Computed values

r²SCAN gives tetragonal NiTi4Ge3 in I4/mcm, #140 a mean Bader basin volume (Ti) of 11.3 Å³, a mean Bader basin volume (Ni) of 13.3 Å³ and a mean Bader basin volume (Ge) of 20.6 Å³.